Calculated properties

crystal  space group  theory  E_form [eV/atom]
lithium lutetium scandium telluride (Li₃Lu₂ScTe₆)  #162  MACE-MPA-0 (machine-learned potential)  -1.26
Ta-W-Zn compound Ta₂WZn  #123  DFT-r2SCAN  -0.05
vanadium platinum silicide (V₂PtSi₂)  #71  r2SCAN+rVV10  -0.51
BaGa(PO₄)₂  #12  DFT-r2SCAN  -2.46